formula	space group	theory	result
C10H16Br2N2O2S	P-1	HSE06	calculated lowest direct bandgap 4.80 eV; calculated band gap with SOC 4.70 eV
CsHgAuSe2	Cmme	r2SCAN+rVV10	principal EFG component Vzz at the Cs site -1.28 ×10²¹ V/m²; Cs quadrupolar asymmetry parameter ηQ 0.29; magnitude of e²qQ/h at the Cs site 0.106 MHz; highest NQR transition frequency for Cs 0.022 MHz; principal EFG component Vzz at the Se site 4.93 ×10²¹ V/m²; Se quadrupolar asymmetry parameter ηQ 0.97